First-principles data

Ba2Eu2InGa3Al4 [I4mm, No. 107] by HSE06 -> conventional cell volume 653.6 Å³, number of formula units Z 2